First-principles data

formula  symmetry  theory  result
C15 TaV2  Fd-3m  AM05  cell volume 349.4 Å³; number of atoms in the cell 24
pyrochlore AgSbO3  -  SCAN  unit cell volume (Z = 16) 1086 Å³